First-principles data

Task: estimate the r2SCAN+rVV10 with HSE06 band edges result for a vacant Pd site (Va_{Pd}) in palladium selenite (PdSeO3) [P21/m] (assuming phase equilibrium with the bulk decomposition products) (remark: further charges may be stable).
Answer: E_form (EF at midgap) 1.75 eV

Q: What does r2SCAN with HSE06 band edges give for an Al-for-Be substitution (Al_{Be}) in BeZnGe2As4 [I-42m] (optimal growth conditions for forming the defect)?
A: The E_form (EF at midgap) is 0.17 eV.

Task: estimate the r2SCAN with HSE06 band edges result for the H interstitial (H_{i}) in cubic indium nitride (optimal growth conditions for forming the defect).
Answer: E_form (EF at midgap) 0.12 eV

Task: estimate the r2SCAN+rVV10 with HSE06 band edges result for antisite Ba on the Sb sublattice (Ba_{Sb}) in BaSb2Se4 [P21/c] (4e site, x = 0.4, y = 0.03, z = 0.59, in the growth limit that most favours the defect) (remark: further charges may be stable).
Answer: E_form (EF at midgap) -0.03 eV

Q: What does r2SCAN+rVV10 with HSE06 band edges give for a F-for-Se substitution (F_{Se}) in Zn2TeSe [I-42d] (optimal growth conditions for forming the defect)?
A: The E_form (EF at midgap) is 1.48 eV.

Q: What does r2SCAN+rVV10 with HSE06 band edges give for Nd on In's site in Cu2InAlTe4 [I-4] (in the growth that favours it most)?
A: The E_form (EF at midgap) is 1.66 eV.

Task: estimate the r2SCAN with HSE06 band edges result for a F-for-O substitution (F_{O}) in SrLaGa3O7 [Cmm2] (Wyckoff position 4d (0.15, 0, 0.81), growth conditions most favorable for the defect).
Answer: E_form (EF at midgap) -0.17 eV

Q: What does r2SCAN+rVV10 with HSE06 band edges give for In vacancy in AgMg2InSe4 [I-42m] (in the growth that favours it most) (remark: further charges may be stable)?
A: The E_form (EF at midgap) is 2.82 eV.